First-principles data

## VSnS3Te [P3m1], v_{V}⁰, 24-atom host supercell
r2SCAN+D3(BJ) results
mean radial displacement of the defect's first coordination shell (positive outward): -0.009 Å

## TiAl2 [Pnma]
r2SCAN meta-GGA results
magnetic moment per atom: 0.00 Bohr magnetons per atom

## Na2LiAlF6 [P2_1/c]
r2SCAN meta-GGA results
hole effective mass at 7 degrees from the crystallographic c direction: 13 m₀
effective mass of holes in the b direction: 13 m₀
mh at 7° to the (100) plane normal: 22 m₀

## K3LaAc2S6 [C2/m]
r2SCAN+rVV10 results
volume: 30.0 Å3/atom